formula	space group	functional	permittivity at 633 nm (ε1)	permittivity at 633 nm (ε2)
Sc6Te2W	P-62m	r2SCAN meta-GGA	0.03	24
Ca3Ag2	Immm	r2SCAN meta-GGA	-12	6.3
AuBi2PtSr	P21/m	r²SCAN+rVV10	-1.1	16
BaPt2ZnSn	I-4m2	r2SCAN meta-GGA	-5.8	12
Mg2Rh5Si2Zn	P4/mbm	r2SCAN meta-GGA	-0.95	18
CuNiRhS4	Imma	r2SCAN meta-GGA	9.0	12
Mg2RhSc	P4mm	r2SCAN meta-GGA	-4.0	14
YPt6Sb	P4/mmm	r2SCAN meta-GGA	12	28
BaMg6Sn2	P4/mmm	r2SCAN meta-GGA	-13	26
MgPdPt14	P4/mmm	r2SCAN meta-GGA	-24	21
As4Pd4Sr3	Pmmm	r2SCAN meta-GGA	1.6	10
Al3La3Zn8	Immm	r2SCAN meta-GGA	-6.3	24
CrNiPt2	P4/mmm	r2SCAN meta-GGA	1.8	22
NiZn7	Fm-3m	r2SCAN meta-GGA	-17	22
Nb4Zn5	I4/mmm	r2SCAN meta-GGA	4.9	19
Ag2RhY	I4/mmm	r2SCAN meta-GGA	3.6	23
Au4Pd3Ta	C2/m	r2SCAN meta-GGA	4.0	27
antifluorite BBe2	-	r2SCAN meta-GGA	-21	2.1
B2Ni5Sc	Immm	r2SCAN meta-GGA	-9.5	23
Al15Cu4GaLa5	I4mm	r2SCAN meta-GGA	-3.1	26
NdPtSn	P-62m	r2SCAN meta-GGA	7.0	23
Ag2AuLa3	Cmmm	r2SCAN meta-GGA	-3.1	14
BaIn2Pd2	I4/mmm	r2SCAN meta-GGA	-10	9.5
CoHf2Sc	Pnma	r2SCAN meta-GGA	0.31	24
CaHfMg14	P4/mmm	r2SCAN meta-GGA	-22	19
IrLa4S2Te	P2/m	r²SCAN+rVV10	5.5	3.7
BC3V6	P21/m	r2SCAN meta-GGA	1.8	26
ordered Sr0.5Ca0.5Ag	Amm2	r2SCAN meta-GGA	-10	9.8
SnAsSe3	P63mc	r²SCAN+rVV10	11	26
Mo6S8Sb	R-3	r2SCAN meta-GGA	16	10
YSc2GaO	P4/mmm	r2SCAN meta-GGA	-2.0	26
Au7Pt2	P-62m	r2SCAN meta-GGA	-7.8	16